Computed values

[r²SCAN] Cs2ZnSiTe4 (I-42m) (remark: without LO-TO splitting): ω_max(Γ) = 353 cm^-1
[r²SCAN] Au2AgZn (P4/mmm), external pressure of 6 GPa (remark: without LO-TO splitting): ω_max(Γ) = 186 cm^-1
[PET-OMAD-S (machine-learned potential)] TaMoSi2P2 (P4mm) (remark: without LO-TO splitting): ω_max(Γ) = 488 cm^-1
[PET-OMAD-S (machine-learned potential)] InGa5BSb7 (R3m) (remark: without LO-TO splitting): ω_max(Γ) = 528 cm^-1
[GGA-PBEsol] Li2PtO3 (C2/m), external pressure of 5 GPa (remark: without LO-TO splitting): ω_max(Γ) = 612 cm^-1
[MACE-MPA-0 (machine-learned potential)] TiRuGe (P-62m) (remark: doubtful: it relaxed to a cell whose proportions differ from the given one's by over 8%; without LO-TO splitting): ω_max(Γ) = 275 cm^-1
[GGA-PBEsol] Nb2Ru (I4/mmm) (remark: without LO-TO splitting): ω_max(Γ) = 247 cm^-1
[r²SCAN] Sr4Al6O12Se (I-43m) (remark: without LO-TO splitting): ω_max(Γ) = 937 cm^-1
[r²SCAN] SrAg2F6 (P21/m) (remark: without LO-TO splitting): ω_max(Γ) = 414 cm^-1
[r²SCAN] EuMoO4 (I41/a) (remark: without LO-TO splitting): ω_max(Γ) = 794 cm^-1
[r²SCAN] Cs2SnCl5I (I4mm), cell parameters taken from Cs2GeCl5I (remark: without LO-TO splitting): ω_max(Γ) = 298 cm^-1
[GGA-PBEsol] KTlH2F4 (I422) (remark: without LO-TO splitting): ω_max(Γ) = 1524 cm^-1